compound, symmetry, theory, remark, result
TeSe, "Fm-3m, No. 225", PBEsol, -, mass per unit volume 6.573 g/cm3; ⟨dNN⟩ 2.966 Å; a-axis lattice constant 5.932 Å; shortest Te nearest-neighbor distance 2.966 Å
amorphous Ge14S47Se23Te16, -, r2SCAN+rVV10, a learned potential made the glass, mass density ρm 3.626 g/cm3; E 15.349 GPa; average coordination number 2.330; bond length averaged over all bonds 2.326 Å; ΔE_form -0.048 eV atom⁻¹
barium silver gold antimonide (BaAgAuSb2), "P4/nmm, No. 129", r2SCAN+rVV10, -, mass per unit volume 8.56 g/cm3
"amorphous Al–Si–La–O–N (22.4 at.% Al, 12.2 at.% Si, 6.1 at.% La, 43.9 at.% O and 15.4 at.% N)", -, r2SCAN+rVV10, a learned potential made the glass, dens. 3.65 g/cm3
ZnRuF7, C2/m, r2SCAN+rVV10, -, mass per unit volume 4.42 g/cm3; decomposition energy (negative if stable) 6 meV per atom; E_coh per atom 3.78 eV atom⁻¹
TiSnWO7, C2, r2SCAN+rVV10, -, mass per unit volume 6.74 g/cm3; decomposition energy (negative if stable) 35 meV per atom; E_coh per atom 6.17 eV atom⁻¹
amorphous Si21.3Ge12O66.7, -, r2SCAN+rVV10, a learned potential made the glass, dens. 2.77 g/cm3
intermetallic ZrTiMoMn3, "P6_3mc, No. 186", r2SCAN, -, mass per unit volume 7.08 g/cm3; E_coh per atom 4.37 eV atom⁻¹; DOS(EF) 0.99 per eV per atom